Computed values

Mg2 Pt3 Si1 (R$\bar{3}$m, rhombohedral); SevenNet-0 (machine-learned potential); unit cell volume (hexagonal axes): 294.0 Å³; number of atoms in the cell: 18
Fe1 Na4 O3 (Cc, monoclinic); DFT-r2SCAN; unit cell volume: 477.4 Å³; number of formula units Z: 4
Ge1 Si7 (P3m1, trigonal); r²SCAN+rVV10; unit cell volume: 162.6 Å³; number of formula units Z: 1; volume per atom: 20.32 Å³
As1 Ga1 In2 P2 (Imm2, orthorhombic); DFT-r2SCAN; unit cell volume: 296.0 Å³; number of atoms in the cell: 12; volume per atom: 24.67 Å³
Au1 Cu2 S4 Si1 (I$\bar{4}$2m, tetragonal); PET-MAD-S 1.6 (machine-learned potential); unit cell volume: 295.9 Å³; number of formula units Z: 2
L12 Pd$_3$Fe; EAM (force field); unit cell volume: 56.13 Å³; number of formula units Z: 1
La5Y3Te8 (R-3m); r²SCAN+rVV10; unit cell volume (hexagonal axes, Z = 3): 1531 Å³; volume per atom: 31.89 Å³
Al5 Co2 Ni2 Pt1 (P4mm, tetragonal); DFT-PBEsol; unit cell volume (10 atoms): 120.5 Å³; volume per atom: 12.05 Å³
B2 O6 Pb1 Po1 (R$\bar{3}$, rhombohedral); r²SCAN+rVV10; unit cell volume (hexagonal axes, Z = 3): 396.6 Å³; volume per atom: 13.22 Å³
I1 Mo1 O6 Rb1 (Pna2$_1$, orthorhombic); DFT-r2SCAN; unit cell volume: 589.7 Å³; number of atoms in the cell: 36
Ir2 Sc4 Zn1 (R$\bar{3}$m, rhombohedral); DFT-r2SCAN; unit cell volume (hexagonal axes): 400.4 Å³; number of atoms in the cell: 21; volume per atom: 19.07 Å³
CaLaZn3In (P3m1); DFT-PBEsol; unit cell volume (6 atoms): 137.7 Å³